{"formula": "indium(II) oxide", "sg": "I4/mmm", "case": "CB electrons", "xc": "HSE06+SOC", "largest ratio of power factor to scattering time at 300 K [×10¹⁰ W/(m K² s)]": 2.0, "largest ratio of power factor to scattering time at 600 K [×10¹⁰ W/(m K² s)]": 5.4, "largest ratio of power factor to scattering time at 900 K [×10¹⁰ W/(m K² s)]": 9.6}